Computed values

monoclinic barium divanadate (C2/m, monoclinic) by r²SCAN → volume of the unit cell (22 atoms) 403.7 Å³
cubic Si11As4 (F-43m, cubic) by r²SCANh → volume of the unit cell (Z = 4) 1252 Å³
orthorhombic TaRuIrAl intermetallic (Pmmm, orthorhombic) by r²SCAN → volume of the unit cell 59.39 Å³, number of atoms in the cell 4
rhombohedral magnesium bismuth hafnium oxide (MgBi2HfO6) (R3, rhombohedral) by HSE06 → volume of the unit cell (hexagonal axes, 30 atoms) 406.6 Å³, volume per atom 13.55 Å³
monoclinic MnCa2B2O6 (P21/c, monoclinic) by PBE+U → volume of the unit cell 268.2 Å³, number of atoms in the cell 22
orthorhombic ordered Hg0.25Zn0.75Te (Pmn21, orthorhombic) by r²SCAN+rVV10 → volume of the unit cell 473.4 Å³, number of atoms in the cell 16, volume per atom 29.59 Å³
trigonal ZrSn2S4Te2 (P-3m1, trigonal) by r²SCAN+rVV10 → volume of the unit cell (9 atoms) 234.1 Å³
In2AsP (P4/nmm) by PBEsol → volume of the unit cell 171.1 Å³, number of atoms in the cell 8
orthorhombic LaY2Ga4 intermetallic (Immm, orthorhombic) by r²SCAN → volume of the unit cell 335.3 Å³, number of atoms in the cell 14
tetragonal yttrium telluride (YTe2) (P4/nmm, tetragonal) by PBEsol → volume of the unit cell (Z = 2) 167.9 Å³
monoclinic Sc6As5Se (C2/m, monoclinic) by SOGGA → volume of the unit cell 471.8 Å³, number of atoms in the cell 24, volume per atom 19.66 Å³
monoclinic indium selenide (InSe2) (C2/m, monoclinic) by MACE-MPA-0+D3(BJ) (machine-learned potential) → volume of the unit cell 312.0 Å³, number of atoms in the cell 12
monoclinic barium strontium rhenium nitride (Ba2SrRe2N6) (C2/m, monoclinic) by r²SCAN → volume of the unit cell (Z = 2) 427.9 Å³
orthorhombic C10H6As4O4 (Fmmm, orthorhombic) by rVV10 → volume of the unit cell (96 atoms) 1432 Å³
orthorhombic HfZr intermetallic (Cmmm, orthorhombic) by MS2 → volume of the unit cell 87.67 Å³, number of formula units Z 2
Zn2GaSbN4 (Pna21) by r²SCAN+rVV10 → volume of the unit cell 394.6 Å³, number of formula units Z 4, volume per atom 12.33 Å³
cubic Rb3SeO4F (P-43m, cubic) by r²SCAN → volume of the unit cell 191.1 Å³, number of atoms in the cell 9
tetragonal ScTi5W2Zn4 intermetallic (I4/mmm, tetragonal) by PET-OMat-S (machine-learned potential) → volume of the unit cell (24 atoms) 394.8 Å³
Al2Ga2PAsSb2 (Amm2) by PBEsol → volume of the unit cell 399.8 Å³, number of formula units Z 2, volume per atom 24.99 Å³
orthorhombic Zr2HfGeO8 (Pmm2, orthorhombic) by MACE-MPA-0 (machine-learned potential) → volume of the unit cell 136.1 Å³, number of atoms in the cell 12
triclinic TaTe2Br6 (P-1, triclinic) by r²SCAN+rVV10 → volume of the unit cell (18 atoms) 634.3 Å³
hexagonal indium zinc sulfide (P-3m1, trigonal) by rev-vdW-DF2 → volume of the unit cell (14 atoms) 327.9 Å³, volume per atom 23.42 Å³
cubic NaBaHgBi intermetallic (F-43m, cubic) by LAK → volume of the unit cell (16 atoms) 579.5 Å³
CsHO (Cmc21) by PBEsol+SOC → volume of the unit cell (12 atoms) 209.8 Å³